Computed values

Calculations on BaMg6Bi4 in I4/mmm with r2SCAN+rVV10 yield a mean Bader basin volume (Ba) of 31.5 Å³, a mean Bader basin volume (Mg) of 9.5 Å³ and a mean Bader basin volume (Bi) of 60.1 Å³. With r2SCAN+rVV10, we obtain for BaAgK₂Br₅ in Cmc2₁ a mean Bader basin volume (K) of 22.4 Å³, a mean Bader basin volume (Ag) of 23.9 Å³, a mean Bader basin volume (Ba) of 27.6 Å³ and a mean Bader basin volume (Br) of 40.8 Å³. With r²SCAN, we obtain for Sn₂Ru₃Ta₂ in R3m a mean Bader basin volume (Ta) of 14.8 Å³, a mean Bader basin volume (Ru) of 18.7 Å³ and a mean Bader basin volume (Sn) of 18.2 Å³. With r²SCAN, we obtain for Zr₆C₂NS₃ in C2/m a mean Bader basin volume (Zr) of 12.9 Å³, a mean Bader basin volume (C) of 14.8 Å³, a mean Bader basin volume (N) of 13.4 Å³ and a mean Bader basin volume (S) of 21.8 Å³. Calculations on AlCu₂La₂ in C2/c with r²SCAN yield a mean Bader basin volume (La) of 24.2 Å³, a mean Bader basin volume (Cu) of 21.0 Å³ and a mean Bader basin volume (Al) of 22.4 Å³. Calculations on Ga₄Pd₇Ca₃ in C2/m with r²SCAN yield a mean Bader basin volume (Ca) of 13.0 Å³, a mean Bader basin volume (Pd) of 21.2 Å³ and a mean Bader basin volume (Ga) of 15.9 Å³. Calculations on Sr₂B₂O₅ in P-1 with r²SCAN yield a mean Bader basin volume (Sr) of 17.7 Å³, a mean Bader basin volume (B) of 1.7 Å³ and a mean Bader basin volume (O) of 17.5 Å³. Calculations on Nb2Mn3Pt in P63/mmc with r²SCAN yield a mean Bader basin volume (Nb) of 15.8 Å³, a mean Bader basin volume (Mn) of 12.8 Å³ and a mean Bader basin volume (Pt) of 21.3 Å³. With r²SCAN, we obtain for CsCl-type TcTi a mean Bader basin volume (Ti) of 9.5 Å³ and a mean Bader basin volume (Tc) of 20.0 Å³. With r2SCAN+rVV10, we obtain for RbKTe in Pnma a mean Bader basin volume (Rb) of 33.6 Å³, a mean Bader basin volume (K) of 24.4 Å³ and a mean Bader basin volume (Te) of 68.3 Å³. With r²SCAN, we obtain for Ag₃Pd₂Ca₂ in C2/m a mean Bader basin volume (Ca) of 14.1 Å³, a mean Bader basin volume (Pd) of 25.8 Å³ and a mean Bader basin volume (Ag) of 21.8 Å³. Calculations on Ti₃YSr₄O₁₂ in Im-3m with r²SCAN yield a mean Bader basin volume (Sr) of 16.6 Å³, a mean Bader basin volume (Y) of 10.9 Å³, a mean Bader basin volume (Ti) of 6.7 Å³ and a mean Bader basin volume (O) of 13.6 Å³. Calculations on V₉O₂₂ in P2₁ with r2SCAN+U yield a mean Bader basin volume (V) of 6.9 Å³ and a mean Bader basin volume (O) of 13.9 Å³. Calculations on Zn₉Pt₂Ca₃ in Immm with r²SCAN yield a mean Bader basin volume (Ca) of 13.5 Å³, a mean Bader basin volume (Pt) of 24.9 Å³ and a mean Bader basin volume (Zn) of 17.8 Å³. With r2SCAN+rVV10, we obtain for K₂P in R-3m a mean Bader basin volume (K) of 23.3 Å³ and a mean Bader basin volume (P) of 44.6 Å³. With r²SCAN, we obtain for FeWB₄ in P-6m2 a mean Bader basin volume (W) of 12.6 Å³, a mean Bader basin volume (Fe) of 9.7 Å³ and a mean Bader basin volume (B) of 7.5 Å³.